Compound  Symmetry  System  Functional  Mean radial shift ⟨Δr⟩ of the defect's first neighbours (negative if inward) [Å]  Maximum host-atom displacement [Å]
YScGa₂N₄  P2/m  neutral scandium monovacancy, simulation box of 32 atoms  r2SCAN  0.153  0.345